Calculated properties

Calculations on a (010) slab of orthorhombic Ag2GeHgO4 (space group Fmm2) (half a plane of Ag termination above O) with r2SCAN yield an outer atoms move out from slab middle (Ag) of -0.72 Å.

Calculations on the (103) surface of Ca2SnSe3 (space group Immm) (ending in Ca2SnSe3 over Ca2SnSe3) with r²SCAN+rVV10 yield an outer atoms move out from slab middle (Se) of 0.00 Å, an outer atoms move out from slab middle (Ca) of -0.09 Å and an outer atoms move out from slab middle (Sn) of -0.12 Å.

Calculations on a (010) slab of orthorhombic Ba3I2Si (space group Fddd) (Ba termination above BaSiI2) with r²SCAN+rVV10 yield an outer atoms move out from slab middle (Ba) of -0.22 Å.

With r²SCAN+rVV10, we obtain for a (20-1) slab of monoclinic Se6Sn2Te (space group C2/m) (3 Se termination above Sn2Te) an outer atoms move out from slab middle (Se) of 0.00 Å.

With r²SCAN+rVV10, we obtain for a (010) slab of monoclinic ordered Ca3Sb1.5P0.5 (space group P2_1/c) (Ca termination above Ca and CaSb) an outer atoms move out from slab middle (Ca) of -0.59 Å.

With r2SCAN, we obtain for the (100) surface of SmAu2Al2 (space group P4/nmm) (ending in SmAu2Al2 over SmAu2Al2) an outer atoms move out from slab middle (Sm) of -0.19 Å, an outer atoms move out from slab middle (Au) of -0.06 Å and an outer atoms move out from slab middle (Al) of 0.10 Å.

With r2SCAN, we obtain for a (001) slab of orthorhombic intermetallic DyNiGa2 (space group Cmcm) (Ga termination above DyNi) an outer atoms move out from slab middle (Ga) of -0.14 Å.

With r²SCAN+rVV10, we obtain for a (100) slab of orthorhombic Sr5As4 (strontium arsenide) (space group Cmce) (As termination above 2 Sr) an outer atoms move out from slab middle (As) of -0.09 Å.

With r2SCAN, we obtain for a (100) slab of cubic Mg4N12P6Se (space group I-43m) (half a plane of P termination above 2 Mg) an outer atoms move out from slab middle (P) of 0.13 Å.

With r²SCAN+rVV10, we obtain for a (010) slab of orthorhombic NbSe5 (niobium selenide) (space group Cmcm) (2 Se termination above Se) an outer atoms move out from slab middle (Se) of 0.00 Å.

With r2SCAN, we obtain for a (100) slab of orthorhombic CuIrO4 (copper iridium oxide) (space group Cmmm) (O termination above CuIrO2) an outer atoms move out from slab middle (O) of -0.01 Å.

With r2SCAN, we obtain for the (0001) surface of HfZrN2 (space group R-3m) (ending in half a plane of Zr over N) an outer atoms move out from slab middle (Zr) of -0.22 Å.